First-principles data

B$_{2}$CrW$_{3}$ [Fmm2] by r2SCAN meta-GGA → cell volume V (Z = 4) 281.0 Å³, volume per atom 11.71 Å³
In4Sb3As [P-43m] by DFT (PBE) → cell volume V 278.0 Å³, number of formula units Z 1, volume per atom 34.75 Å³
Ba2BiBr [R-3m] by HSE06 hybrid DFT → cell volume V (hexagonal axes, Z = 3) 526.6 Å³
CrSe$_{3}$Th [Pnma] by r2SCAN meta-GGA → cell volume V (Z = 4) 477.0 Å³, volume per atom 23.85 Å³
Al$_{4}$PSb$_{3}$ [I$\bar{4}$2m] by MACE-MPA-0 (machine-learned potential) → cell volume V 433.7 Å³, number of formula units Z 2
CoRh [I4$_{1}$/amd] by DFT (PBEsol) → cell volume V (Z = 4) 96.25 Å³
C$_{2}$NZr$_{3}$ [C2/c] by r2SCAN meta-GGA → cell volume V (24 atoms) 305.8 Å³
AlNaNi$_{2}$O$_{6}$ [P2/c] by r2SCAN+rVV10 → cell volume V 224.4 Å³, number of formula units Z 2
Cu4O3 [I41/amd] by r2SCAN meta-GGA → cell volume V 331.2 Å³, number of atoms in the cell 28
ordered Hf$_{0.5}$Zr$_{0.5}$O$_{2}$ [I4$_{1}$md] by r2SCAN meta-GGA → cell volume V (24 atoms) 305.0 Å³
Br$_{6}$MnRb$_{2}$ [Fm$\bar{3}$m] by r2SCAN meta-GGA → cell volume V 1143 Å³, number of atoms in the cell 36
Al$_{2}$AuCr [P$\bar{1}$] by r2SCAN meta-GGA → cell volume V (8 atoms) 127.5 Å³
LuAP [P6$_{3}$/mmc] by r2SCAN meta-GGA → cell volume V 112.9 Å³, number of formula units Z 2
CrNaP$_{2}$S$_{6}$ [Fdd2] by r2SCAN meta-GGA → cell volume V 1888 Å³, number of atoms in the cell 80
hetaerolite (zinc manganite) by DFT (PBEsol) → cell volume V (Z = 4) 298.4 Å³
Li$_{5}$O$_{4}$Ru [C2/m] by r2SCAN meta-GGA → cell volume V 200.4 Å³, number of atoms in the cell 20
O$_{8}$Ti$_{3}$Zn$_{2}$ [P6$_{3}$mc] by HSE06 hybrid DFT → cell volume V (Z = 2) 283.9 Å³
sodium hydroxide [P4/nmm] by r2SCAN+rVV10 → cell volume V 60.66 Å³, number of formula units Z 2
AlSbTe [Pnma] by r2SCAN+rVV10 → cell volume V (Z = 4) 384.2 Å³, volume per atom 32.02 Å³
diamond (carbon) by PBEsol+D3(BJ) → cell volume V 44.55 Å³, number of atoms in the cell 8
Sc4CuAu3 [Im-3m] by r2SCAN meta-GGA → cell volume V (16 atoms) 301.3 Å³
Bi$_{2}$NbO$_{8}$Ta [P2] by HSE06 hybrid DFT → cell volume V 158.8 Å³, number of atoms in the cell 12, volume per atom 13.24 Å³
aluminum phosphate [P6$_{3}$] by r2SCAN meta-GGA → cell volume V 691.9 Å³, number of atoms in the cell 36
C$_{2}$Si$_{2}$U$_{3}$ [I4/mmm] by r2SCAN meta-GGA (remark: doubtful) → cell volume V 230.8 Å³, number of formula units Z 2
hafnium silicon selenide [P4/nmm] by r2SCAN+rVV10 → cell volume V 108.5 Å³, number of atoms in the cell 6, volume per atom 18.08 Å³
Y3Rh2AuIn3 [P-62m] by r2SCAN meta-GGA → cell volume V (Z = 1) 195.7 Å³
K2YO6Br [Fm-3m] by DFT (PBEsol) → cell volume V 516.1 Å³, number of atoms in the cell 40
Cs2PdF6 [Fm-3m] by DFT (PBE) → cell volume V 790.9 Å³, number of atoms in the cell 36
C$_{14}$H$_{23}$NO$_{2}$ [P$\bar{1}$] by r2SCAN+rVV10 → cell volume V 668.8 Å³, number of atoms in the cell 80, volume per atom 8.360 Å³
Ta2O5 [Pmmn] by PET-MAD-S 1.6 (machine-learned potential) → cell volume V (14 atoms) 193.2 Å³, volume per atom 13.80 Å³
Ru$_{2}$TaTi [P4/mmm] by PET-OMat-S (machine-learned potential) → cell volume V (4 atoms) 61.06 Å³
AgHfPdSi$_{2}$ [I$\bar{4}$m2] by DFT (PBEsol) → cell volume V (Z = 2) 158.5 Å³, volume per atom 15.85 Å³